First-principles data

We ran SevenNet-l3i5 (machine-learned potential) on Rh₃Co₃Al₂ [P6̄m2] and found that its cell volume V (Z = 1) is 103.3 Å³. We ran hybrid DFT (HSE06) on LaPtGe₂Sn [I4mm] and found that its cell volume V is 220.3 Å³, its number of atoms in the cell is 10 and its volume per atom is 22.03 Å³. When SiC [P6̄m2] is calculated with GFN1-xTB (tight binding), the cell volume V is 19.55 Å³ and the number of atoms in the cell is 2. When InGaAlAs₃ [C222₁] is calculated with mBEEF, the cell volume V (Z = 4) is 591.8 Å³. When TaRh3 [P63/mmc] is calculated with rVV10, the cell volume V (Z = 2) is 120.7 Å³. When In₂AlAsSb₂ [Imm2] is calculated with DFT (LDA), the cell volume V is 352.7 Å³ and the number of atoms in the cell is 12. We ran rev-vdW-DF2 on TiPt2S2Se4 [P-3m1] and found that its cell volume V is 185.4 Å³ and its number of atoms in the cell is 9. When Ba2LaAg2 [Cmcm] is calculated with DFT (r2SCAN), the cell volume V (Z = 4) is 737.0 Å³ and the volume per atom is 36.85 Å³. When SrLaCdIn [F4̄3m] is calculated with vdW-DF, the cell volume V (16 atoms) is 535.6 Å³. We ran r2SCAN+U on HgMo(SO₄)₂ [R3̄] and found that its cell volume V (hexagonal axes) is 489.6 Å³, its number of formula units Z is 3 and its volume per atom is 13.60 Å³. We ran PET-MAD-S 1.6 (machine-learned potential) on Sn2GeSi [P-4m2] and found that its cell volume V is 112.7 Å³ and its number of formula units Z is 1. We ran DFT (PBEsol) on orthorhombic NiGe [Pnma] and found that its cell volume V is 104.7 Å³ and its number of atoms in the cell is 8.